Simulation summary

Ca₄MgGa (C2/c) / r²SCAN / Ca 3d partial density of states at the Fermi level per eV per Ca atom: 0.83 / Ga 4s partial density of states at the Fermi level per eV per Ga atom: 0.019 / Ga 4p partial density of states at the Fermi level per eV per Ga atom: 0.96
PuPd₂Au₄ (I4/mmm) / r²SCAN / Pu 6d partial density of states at the Fermi level per eV per Pu atom: 0.49 / Pu 5f partial density of states at the Fermi level per eV per Pu atom: 2.81 / Pd 4d partial density of states at the Fermi level per eV per Pd atom: 0.24 / Au 5d partial density of states at the Fermi level per eV per Au atom: 0.068
Tb4Ni13C4 (Cmmm) / r²SCAN / Tb 5d partial density of states at the Fermi level per eV per Tb atom: 0.25 / Ni 3d partial density of states at the Fermi level per eV per Ni atom: 0.52 / C 2p partial density of states at the Fermi level per eV per C atom: 0.24
Pt₈In₂Bi (P4/mmm) / r²SCAN / Pt 5d partial density of states at the Fermi level per eV per Pt atom: 0.52 / In 5s partial density of states at the Fermi level per eV per In atom: 0.095 / In 5p partial density of states at the Fermi level per eV per In atom: 0.098 / Bi 6s partial density of states at the Fermi level per eV per Bi atom: 0.012 / Bi 6p partial density of states at the Fermi level per eV per Bi atom: 0.23
Ca2MgCu3As4 (P-4m2) / r²SCAN / Ca 3d partial density of states at the Fermi level per eV per Ca atom: 0.080 / Cu 3d partial density of states at the Fermi level per eV per Cu atom: 0.077 / As 4s partial density of states at the Fermi level per eV per As atom: 0.020 / As 4p partial density of states at the Fermi level per eV per As atom: 0.19
Pt₂In₂Ga (Immm) / r²SCAN / Pt 5d partial density of states at the Fermi level per eV per Pt atom: 0.20 / In 5s partial density of states at the Fermi level per eV per In atom: 0.071 / In 5p partial density of states at the Fermi level per eV per In atom: 0.23 / Ga 4s partial density of states at the Fermi level per eV per Ga atom: 0.064 / Ga 4p partial density of states at the Fermi level per eV per Ga atom: 0.20
Ti₅PdZn₂ (I4/mmm) / r²SCAN / Ti 3d partial density of states at the Fermi level per eV per Ti atom: 1.14 / Pd 4d partial density of states at the Fermi level per eV per Pd atom: 0.26 / Zn 3d partial density of states at the Fermi level per eV per Zn atom: 0.020
Mg₂Rh₅B₂As (P4/mbm) / r²SCAN / Rh 4d partial density of states at the Fermi level per eV per Rh atom: 0.55 / B 2p partial density of states at the Fermi level per eV per B atom: 0.11 / As 4s partial density of states at the Fermi level per eV per As atom: 0.15 / As 4p partial density of states at the Fermi level per eV per As atom: 0.41
YAgGa₅ (P4/mmm) / r²SCAN / Y 4d partial density of states at the Fermi level per eV per Y atom: 0.41 / Ag 4d partial density of states at the Fermi level per eV per Ag atom: 0.10 / Ga 4s partial density of states at the Fermi level per eV per Ga atom: 0.11 / Ga 4p partial density of states at the Fermi level per eV per Ga atom: 0.29
Sc₄Pt₃Al₁₆ (P4/mmm) / r²SCAN / Sc 3d partial density of states at the Fermi level per eV per Sc atom: 0.40 / Pt 5d partial density of states at the Fermi level per eV per Pt atom: 0.086 / Al 3p partial density of states at the Fermi level per eV per Al atom: 0.12
LaRh₅Ge₂ (Immm) / r²SCAN / La 5d partial density of states at the Fermi level per eV per La atom: 0.31 / La 4f partial density of states at the Fermi level per eV per La atom: 0.076 / Rh 4d partial density of states at the Fermi level per eV per Rh atom: 0.71 / Ge 4s partial density of states at the Fermi level per eV per Ge atom: 0.059 / Ge 4p partial density of states at the Fermi level per eV per Ge atom: 0.23
Fe₅Ga (Cmmm) / r²SCAN / Fe 3d partial density of states at the Fermi level per eV per Fe atom: 0.48 / Ga 4s partial density of states at the Fermi level per eV per Ga atom: 0.054 / Ga 4p partial density of states at the Fermi level per eV per Ga atom: 0.22